DFT results

1. zinc-blende GaN [F-43m]: r2SCAN+rVV10 magnetic moment per formula unit 0.00 μB
2. Ac$_2$PbSe [I4$_1$/amd]: r2SCAN+rVV10 magnetic moment per formula unit 0.00 μB
3. Ti2FePt9 [P4/mmm]: DFT-PBEsol (remark: not the ground state) magnetic moment per formula unit 4.86 μB
4. Co$_5$InGa$_4$ [P4/mmm]: DFT-r2SCAN magnetic moment per formula unit 0.00 μB
5. Ca$_3$CoO [Pm$\bar{3}$m]: r2SCAN+SOC (remark: doubtful; another spin order may be lower) magnetic moment per formula unit 0.76 μB
6. CsCeSnSe$_4$ [P2$_1$/m]: r2SCAN+rVV10 magnetic moment per formula unit 0.00 μB
7. Mn5Pt [Cmmm]: LDA (VWN) magnetic moment per formula unit 0.00 μB
8. BePtO$_3$ [R$\bar{3}$c]: DFT-r2SCAN magnetic moment per formula unit 0.00 μB
9. C$_4$H$_{12}$Cl$_2$CuN$_{20}$ [P4nc]: r2SCAN+D3(BJ) magnetic moment per formula unit 1.00 μB
10. K$_3$OsN$_3$ [C2/c]: r2SCAN+rVV10 magnetic moment per formula unit 0.00 μB
11. Heusler VMn$_2$Al: DFT-PBE (remark: doubtful) magnetic moment per formula unit 1.99 μB
12. ZnIn$_2$SnP$_4$ [I$\bar{4}$2m]: DFT-r2SCAN magnetic moment per formula unit 0.00 μB
13. titanium diphosphide [C2/m]: DFT-r2SCAN magnetic moment per formula unit 0.00 μB
14. Tl3PaU2Se6 [C2/m]: r2SCAN+rVV10 magnetic moment per formula unit 0.00 μB
15. La$_4$Co$_3$O$_{10}$ [I4/mmm]: r2SCAN+U (remark: the magnetic order is undecided) magnetic moment per formula unit 3.00 μB
16. Mn$_4$Fe$_3$NiGe$_4$ [Imm2]: DFT-HSE06 (remark: another spin order may be lower) magnetic moment per formula unit 21.04 μB
17. Ti$_8$Ga$_4$N [Pmmm]: DFT-r2SCAN (remark: the magnetic order is undecided) magnetic moment per formula unit 4.44 μB
18. Ce$_2$TaPO$_8$ [Cm]: HSE06+D3(BJ) (remark: another spin order may be lower) magnetic moment per formula unit 2.00 μB
19. Cs2TlAsBr6 [R-3]: r2SCAN+rVV10 magnetic moment per formula unit 0.00 μB
20. EuAuGe [Imm2]: DFT-r2SCAN magnetic moment per formula unit 7.1 μB
21. InIrO [P1]: DFT-r2SCAN magnetic moment per formula unit 0.00 μB
22. Bi$_4$MgTe$_7$ [P$\bar{3}$m1]: r2SCAN+rVV10 magnetic moment per formula unit 0.00 μB
23. W2O3 [R-3c]: r2SCAN+U magnetic moment per formula unit 6.0 μB
24. Na$_3$Ag$_2$Te$_2$I [R$\bar{3}$m]: r2SCAN+rVV10 magnetic moment per formula unit 0.00 μB
25. CeNi$_2$Si$_2$ [I4/mmm]: DFT-r2SCAN magnetic moment per formula unit 0.51 μB
26. PdTl<sub>2</sub>I<sub>4</sub>Cl<sub>2</sub> [Pc]: r2SCAN+rVV10 magnetic moment per formula unit 0.00 μB
27. IrAg [P$\bar{3}$m1]: DFT-r2SCAN magnetic moment per formula unit 0.00 μB
28. SbFeCTe [Pmn2$_1$]: DFT-HSE06 magnetic moment per formula unit 0.08 μB
29. RhPb$_2$ [I4/mmm]: DFT-PBE magnetic moment per formula unit 0.00 μB
30. TbRu2CP [Cmcm]: DFT-PBEsol (remark: other calculations of this phase find no net moment) magnetic moment per formula unit 5.95 μB
31. LiCuGa$_2$Se$_4$ [I$\bar{4}$]: r2SCANh magnetic moment per formula unit 0.00 μB
32. CaFeSb$_2$O$_6$ [R3]: DFT (LDA) (remark: another spin order may be lower) magnetic moment per formula unit 4.0 μB